First-principles data

[DFT (r2SCAN)] BaZn in R-3m: volume of the unit cell (hexagonal axes) = 484.4 Å³, number of formula units Z = 6
[PET-OMat-S (machine-learned potential)] Y2Pt2Cu intermetallic in Immm: volume of the unit cell = 203.6 Å³, number of formula units Z = 2, volume per atom = 20.36 Å³
[SCAN] Mg7Zn intermetallic in P-6m2: conventional cell volume = 167.8 Å³, number of formula units Z = 1
[rev-vdW-DF2] L12 lanthanum tristannide: unit cell volume (4 atoms) = 115.9 Å³
[DFT (r2SCAN)] CsZnVO4·H2O in P1: unit cell volume = 138.4 Å³, number of formula units Z = 1, volume per atom = 13.84 Å³
[vdW-DF-C09] In2TeSe in R3m: unit cell volume (hexagonal axes) = 389.1 Å³, number of formula units Z = 3
[SCAN] Nb6IrNi in Pm-3: unit-cell volume = 133.7 Å³, number of atoms in the cell = 8
[HSEsol] Ca2Ga2In intermetallic in Immm: volume of the unit cell (10 atoms) = 245.1 Å³
[DFT (r2SCAN)] cerium gold silicide CeAu2Si2 in I4/mmm: unit cell volume (10 atoms) = 190.8 Å³, volume per atom = 19.08 Å³
[r2SCAN+U] lithium chromium vanadium oxide LiCrVO4 in Imma: conventional cell volume (28 atoms) = 282.0 Å³
[GFN1-xTB (tight binding)] Al4GaBAs6 in P3m1: conventional cell volume = 247.5 Å³, number of atoms in the cell = 12
[PET-OMat-S (machine-learned potential)] CeCu2Si2 in I4/mmm: volume of the unit cell (10 atoms) = 163.3 Å³, volume per atom = 16.33 Å³
[DFT (r2SCAN)] Ta12NbO33 in C2: cell volume V (Z = 2) = 1272 Å³, volume per atom = 13.83 Å³
[DFT (r2SCAN)] Hg2Zn3S2Te3 in Imm2: unit-cell volume = 545.2 Å³, number of formula units Z = 2
[MACE-MPA-0 (machine-learned potential)] Cu5CoPd3Pt intermetallic in Pmm2: cell volume (Z = 1) = 134.2 Å³
[r2SCAN+D4] HgCl2 in C2/m: cell volume = 170.8 Å³, number of atoms in the cell = 6, volume per atom = 28.47 Å³
[DFT (r2SCAN)] IrSbS in P21/c: cell volume V = 231.7 Å³, number of atoms in the cell = 12
[hybrid DFT (HSE06)] Pb2Lu2O5 in P4/mmm: unit-cell volume = 147.2 Å³, number of formula units Z = 1, volume per atom = 16.36 Å³
[PET-OMAD-S (machine-learned potential)] calcium iridium indium germanide Ca3IrIn3Ge2 in P-62m: conventional cell volume = 200.1 Å³, number of atoms in the cell = 9
[SevenNet-0 (machine-learned potential)] Si2CGe in Pmn21: unit cell volume (Z = 2) = 125.0 Å³, volume per atom = 15.62 Å³
[DFT (LDA)] silver iridium sulfide AgIrS2 in P-3m1 (remark: doubtful: it relaxed to a cell whose proportions differ from the given one's by over 8%): unit cell volume (4 atoms) = 65.95 Å³
[DFT (r2SCAN)] AlZnPt2GeSi in Pnma: unit cell volume (Z = 4) = 403.2 Å³, volume per atom = 16.80 Å³
[DFT (r2SCAN)] Mg2Lu2Pt3 intermetallic in R-3m: unit cell volume (hexagonal axes) = 418.2 Å³, number of atoms in the cell = 21
[DFT (PBE)] lanthanum bismuth copper sulfide LaBiCu2S4 in Pc: unit cell volume (Z = 2) = 331.2 Å³